AlAuTe2 [P42/m] by r2SCAN+rVV10 → electron density of states mass 1.0 m_e, effective density of conduction states at 300 K 2.6e+19 per cm³, distance to the next conduction band 0.41 eV, hole mass 0.64 m_e, hole density of states mass 1.2 m_e, effective density of valence states at 300 K 3.3e+19 per cm³
C2LiO6Y [C2/c] by r²SCAN → electron density of states mass 3.3 m_e, effective density of conduction states at 300 K 1.5e+20 per cm³, distance to the next conduction band 0.20 eV, hole mass 2.8 m_e, hole density of states mass 3.1 m_e, effective density of valence states at 300 K 1.4e+20 per cm³
CrH6NaRb2 [Fm-3m] by r²SCAN → electron density of states mass 0.97 m_e, effective density of conduction states at 300 K 2.4e+19 per cm³, distance to the next conduction band of its spin 0.40 eV, distance to the next valence band of its spin 0.00 eV
AsCdGeP [I212121] by r²SCAN → electron density of states mass 0.062 m_e, effective density of conduction states at 300 K 3.9e+17 per cm³, distance to the next conduction band 0.84 eV, hole mass 0.30 m_e, hole density of states mass 0.34 m_e, effective density of valence states at 300 K 5e+18 per cm³
NaBrO2·3H2O [P-1] by r2SCAN+rVV10 → electron density of states mass 3.9 m_e, effective density of conduction states at 300 K 1.9e+20 per cm³, distance to the next conduction band 0.09 eV, hole mass 5.5 m_e, hole density of states mass 5.2 m_e, effective density of valence states at 300 K 3e+20 per cm³
LiBaFeF6 [P312] by r2SCAN+U → electron density of states mass 41 m_e, effective density of conduction states at 300 K 6.6e+21 per cm³, distance to the next conduction band of its spin 0.00 eV, distance to the conduction bottom of the other spin 2.88 eV, hole mass 9.6 m_e, hole density of states mass 11 m_e
As3IrO9 [P-1] by r²SCAN → electron density of states mass 0.67 m_e, effective density of conduction states at 300 K 1.4e+19 per cm³, distance to the next conduction band 0.69 eV, hole mass 4.5 m_e, hole density of states mass 7.9 m_e, effective density of valence states at 300 K 5.6e+20 per cm³
LiO5V2 [Pnma] by r2SCAN+U → electron density of states mass 13 m_e, effective density of conduction states at 300 K 1.2e+21 per cm³, distance to the next conduction band of its spin 0.00 eV, hole mass 47 m_e, hole density of states mass 27 m_e, effective density of valence states at 300 K 3.5e+21 per cm³
Cs2FORb [Cmcm] by r2SCAN+rVV10 → electron density of states mass 0.43 m_e, effective density of conduction states at 300 K 7.1e+18 per cm³, distance to the next conduction band 1.31 eV, hole mass 5.5 m_e, hole density of states mass 8.1 m_e, effective density of valence states at 300 K 5.8e+20 per cm³
Mo2O15P4 [P21/c] by r2SCAN+U → electron density of states mass 19 m_e, effective density of conduction states at 300 K 2.1e+21 per cm³, distance to the next conduction band of its spin 0.00 eV, hole mass 42 m_e, hole density of states mass 19 m_e, effective density of valence states at 300 K 2e+21 per cm³
AsBr3O4Pb3 [R3m] by r2SCAN+rVV10 → electron density of states mass 4.0 m_e, effective density of conduction states at 300 K 2e+20 per cm³, distance to the next conduction band 0.00 eV, hole mass 3.3 m_e, hole density of states mass 7.3 m_e, effective density of valence states at 300 K 5e+20 per cm³
Br6CuMoRb [C2] by r2SCAN+U+rVV10 → electron density of states mass 15 m_e, effective density of conduction states at 300 K 1.4e+21 per cm³, distance to the next conduction band of its spin 2.35 eV, hole mass 19 m_e, hole density of states mass 12 m_e, effective density of valence states at 300 K 9.9e+20 per cm³
FrGdTe4 [P4/nbm] by r2SCAN+rVV10 → electron density of states mass 2.0 m_e, effective density of conduction states at 300 K 7e+19 per cm³, distance to the next conduction band of its spin 0.00 eV, hole mass 0.47 m_e, hole density of states mass 1.2 m_e, effective density of valence states at 300 K 3.1e+19 per cm³
CaH2O2-II by r²SCAN → electron density of states mass 0.49 m_e, effective density of conduction states at 300 K 8.7e+18 per cm³, distance to the next conduction band 1.86 eV, hole mass 2.5 m_e, hole density of states mass 6.4 m_e, effective density of valence states at 300 K 4e+20 per cm³
AsO4Sb [P21/c] by r²SCAN → electron density of states mass 1.4 m_e, effective density of conduction states at 300 K 4.4e+19 per cm³, distance to the next conduction band 0.00 eV, hole mass 2.0 m_e, hole density of states mass 2.8 m_e, effective density of valence states at 300 K 1.2e+20 per cm³
CoNa4O6Te [P2/c] by r2SCAN+U → electron density of states mass 0.29 m_e, effective density of conduction states at 300 K 4e+18 per cm³, distance to the next conduction band of its spin 0.59 eV, distance to the conduction bottom of the other spin 0.07 eV, hole mass 16 m_e, hole density of states mass 13 m_e